Simulation summary

Crystal & Space group & Method & Remark & Result \\
\hline
tetragonal Y2FeAu & P4/mmm & DFT (r2SCAN) & doubtful & volume of the unit cell 88.01 Å³; number of formula units Z 1 \\
rhombohedral ordered PbZr0.5Hf0.5O3 & R3m & DFT (PBE) & - & volume of the unit cell (hexagonal axes, 30 atoms) 446.8 Å³ \\
triclinic TaTiW8 & P-1 & DFT (r2SCAN) & - & volume of the unit cell 160.3 Å³; number of atoms in the cell 10; volume per atom 16.03 Å³ \\
NaOsSiO5 & C2/c & DFT (r2SCAN) & - & volume of the unit cell (Z = 4) 369.0 Å³; volume per atom 11.53 Å³ \\
cubic Rb2AcPuO6 & Fm-3m & r2SCAN+U & - & volume of the unit cell (Z = 4) 716.8 Å³ \\
orthorhombic AgBi3 & Imm2 & r2SCAN+rVV10 & - & volume of the unit cell 230.1 Å³; number of formula units Z 2; volume per atom 28.76 Å³ \\
MgScTi & I4mm & HSEsol & - & volume of the unit cell (Z = 2) 124.1 Å³ \\
monoclinic In2GaAlS6 & Cm & MACE-MPA-0 (machine-learned potential) & - & volume of the unit cell 433.7 Å³; number of formula units Z 2 \\
trigonal CaZn2Ga2Ge2 & P-3m1 & DFT (PBEsol) & - & volume of the unit cell (Z = 1) 140.0 Å³; volume per atom 20.00 Å³ \\
trigonal MgMn2O8 & P-3m1 & r2SCAN+D3(BJ) & - & volume of the unit cell (11 atoms) 147.5 Å³ \\
tetragonal CaB2C2 & I4/mcm & r2SCAN+rVV10 & - & volume of the unit cell 209.2 Å³; number of atoms in the cell 20 \\
trigonal BaSnV2O8 & P-3m1 & HISS+SOC & - & volume of the unit cell 193.3 Å³; number of formula units Z 1; volume per atom 16.11 Å³ \\
tetragonal Ti2MoRu & P4/mmm & DFT (r2SCAN) & - & volume of the unit cell (Z = 1) 60.16 Å³ \\
CsMgAs & P63/mmc & r2SCAN+rVV10 & - & volume of the unit cell (Z = 2) 204.8 Å³; volume per atom 34.13 Å³ \\
tetragonal ordered Mg0.5Zn0.5S & P-4m2 & B3LYP & - & volume of the unit cell (4 atoms) 87.96 Å³; volume per atom 21.99 Å³ \\
monoclinic Mo3Mn3IrPt & Pm & DFT (PBE) & - & volume of the unit cell 110.4 Å³; number of formula units Z 1 \\
VMnCoAl & P42/mmc & DFT (r2SCAN) & - & volume of the unit cell 98.56 Å³; number of formula units Z 2 \\
tetragonal Cu6SbVTe8 & P-4m2 & DFT (PBEsol) & - & volume of the unit cell 382.2 Å³; number of atoms in the cell 16 \\
tetragonal WSiAs & P4/nmm & DFT (PBEsol) & - & volume of the unit cell 91.38 Å³; number of formula units Z 2 \\
tetragonal K2PdH4 & I4/mmm & DFT (PBE) & - & volume of the unit cell 263.0 Å³; number of formula units Z 2; volume per atom 18.79 Å³ \\
rhombohedral ordered Al0.75Ga0.25Sb0.25As0.75 & R3m & GFN1-xTB (tight binding) & - & volume of the unit cell (hexagonal axes) 556.2 Å³; number of atoms in the cell 24 \\
bcc Fe & - & RPBE & - & volume of the unit cell 23.58 Å³; number of atoms in the cell 2 \\
monoclinic VPtSe4 & C2/m & r2SCAN+rVV10 & - & volume of the unit cell (Z = 2) 252.4 Å³ \\
cubic MgMo5Se8 & F-43m & DFT (PBEsol) & - & volume of the unit cell (56 atoms) 1183 Å³; volume per atom 21.12 Å³ \\
monoclinic TlCuPuBr5 & C2/c & r2SCAN+U & - & volume of the unit cell (Z = 4) 1104 Å³; volume per atom 34.51 Å³ \\
cubic Cr8N & Fm-3m & DFT (r2SCAN) & - & volume of the unit cell 395.8 Å³; number of formula units Z 4; volume per atom 10.99 Å³ \\
cubic Rh2AgGe & Fm-3m & vdW-DF3-opt2 & - & volume of the unit cell (Z = 4) 233.7 Å³; volume per atom 14.60 Å³ \\
orthorhombic ordered In0.75Ga0.25As0.25Sb0.75 & Pmm2 & PET-OMat-S (machine-learned potential) & - & volume of the unit cell 264.9 Å³; number of atoms in the cell 8; volume per atom 33.11 Å³ \\
TaMoTe4 & P2/m & r2SCAN+rVV10 & - & volume of the unit cell 160.2 Å³; number of formula units Z 1 \\
orthorhombic TiNb3CrN5 & Imm2 & DFT (PBEsol) & - & volume of the unit cell 197.5 Å³; number of atoms in the cell 20; volume per atom 9.874 Å³ \\
tetragonal LiCu2AsS4 & I-42m & DFT (r2SCAN) & - & volume of the unit cell 300.8 Å³; number of formula units Z 2 \\
Mo3Ni & Pm-3n & DFT (LDA) & - & volume of the unit cell 110.7 Å³; number of formula units Z 2 \\